Computed values

We ran HSEsol on SiCH4Br (Pbca) and found that its total magnetic moment is 0.00 μB/formula unit. We ran PBE+rVV10L on MoFe (Cmmm) and found that its total magnetic moment is 0.00 μB/formula unit.